| Formula | Space group | System | Method | Result |
|---|---|---|---|---|
| ScNi$_2$Si$_2$ | I4/mmm | in the EuNi$_2$Si$_2$ lattice | MACE-MPA-0 (machine-learned potential) | max. Γ phonon freq. (computed cell) 338.9 1/cm |
| Mg4NbSO4 | I4/m | - | MACE-MPA-0 (machine-learned potential) | max. Γ phonon freq. (computed cell) 474.5 1/cm; mixing energy relative to Mg$_4$NbO$_5$ and Mg$_4$NbS$_5$ in the I4/m structure 153.6 meV/atom |
| K$_2$AgAs | Cmcm | - | r²SCAN | max. Γ phonon freq. (computed cell) 222.8 1/cm |
| Sn3GeO4 | R3 | - | PET-OMat-S (machine-learned potential) | max. Γ phonon freq. (computed cell) 452.2 1/cm; mixing energy relative to SnO and GeO in the P213 structure -6.616 meV/atom |